Computed values

We ran DFT (r2SCAN) on Ti on the Mg site (Ti_Mg) in periclase (MgO) and found that its (2+/+) defect level above the top of the valence band is 2.60 eV and its (+/0) defect level above the top of the valence band is 4.23 eV.

When interstitial P in GaAlP2 (I-42d) is calculated with r2SCAN with HSE06 band edges (remark: further charges may be stable), the (3+/2+) defect level above the top of the valence band is 0.15 eV, the (3+/2+) defect level below the bottom of the conduction band is 2.13 eV, the (2+/+) defect level above the top of the valence band is 0.20 eV, the (2+/+) defect level below the bottom of the conduction band is 2.08 eV, the (+/0) defect level above the top of the valence band is 0.83 eV and the (+/0) defect level below the bottom of the conduction band is 1.46 eV.

When a missing Al atom (V_Al) in CaAl4S7 (Pmn2_1) (site 4b at 0.25 0.84 0.73) is calculated with hybrid DFT (HSE06), the (−/3−) defect level above the top of the valence band is 2.68 eV and the (−/3−) defect level below the bottom of the conduction band is 1.84 eV.

We ran r2SCAN+rVV10 with HSE06 band edges on a missing Zn atom (V_Zn) in AgZn2InTe4 (I-42m) and found that its (0/−) defect level above the top of the valence band is 0.12 eV, its (0/−) defect level below the bottom of the conduction band is 1.41 eV, its (−/2−) defect level above the top of the valence band is 0.28 eV and its (−/2−) defect level below the bottom of the conduction band is 1.25 eV.

We ran DD-RSH-CAM on a Sb antisite on the La site (Sb_La) in LaSb3O9 (Cmcm) (remark: further charges may be stable) and found that its (+/0) defect level above the top of the valence band is 1.06 eV and its (+/0) defect level below the bottom of the conduction band is 4.00 eV.

We ran hybrid DFT (HSE06) on Sb on the Te site (Sb_Te) in ordered Ba0.5Ca0.5Te2 (P4/nbm) and found that its (0/−) defect level above the top of the valence band is 0.03 eV and its (0/−) defect level below the bottom of the conduction band is 0.82 eV.

When a Mg antisite on the Zn site (Mg_Zn) in Mg2ZnN2 (I4/mmm) is calculated with hybrid DFT (HSE06) (remark: further charges may be stable), the (2+/0) defect level above the top of the valence band is 0.43 eV and the (2+/0) defect level below the bottom of the conduction band is 0.90 eV.

We ran r2SCAN with HSE06 band edges on a missing Be atom (V_Be) in ZnBeSe2 (I-42d) (remark: further charges may be stable) and found that its (−/2−) defect level above the top of the valence band is 1.35 eV and its (−/2−) defect level below the bottom of the conduction band is 2.26 eV.

When Li on the Ca site (Li_Ca) in ordered Ba1.5Ca0.5Si (Ibam) is calculated with DD-RSH-CAM, the (0/−) defect level above the top of the valence band is 0.00 eV and the (0/−) defect level below the bottom of the conduction band is 0.23 eV.

We ran r2SCAN with HSE06 band edges on a native Ge interstitial (Ge_i) in Ca2Ge7O16 (P-4b2) (remark: further charges may be stable) and found that its (4+/2+) defect level above the top of the valence band is 1.89 eV, its (4+/2+) defect level below the bottom of the conduction band is 3.17 eV, its (2+/0) defect level above the top of the valence band is 3.68 eV and its (2+/0) defect level below the bottom of the conduction band is 1.38 eV.

We ran hybrid DFT (HSE06) on Mg on the Al site (Mg_Al) in La3AlO6 (Cmc2_1) and found that its (+/0) defect level above the top of the valence band is 0.35 eV, its (+/0) defect level below the bottom of the conduction band is 5.45 eV, its (0/−) defect level above the top of the valence band is 0.94 eV and its (0/−) defect level below the bottom of the conduction band is 4.86 eV.

We ran hybrid DFT (HSE06) on a Sn antisite on the Se site (Sn_Se) in orthorhombic SnSe (Pnma) and found that its (0/−) defect level above the top of the valence band is 0.60 eV, its (0/−) defect level below the bottom of the conduction band is 0.45 eV, its (−/2−) defect level above the top of the valence band is 0.73 eV and its (−/2−) defect level below the bottom of the conduction band is 0.31 eV.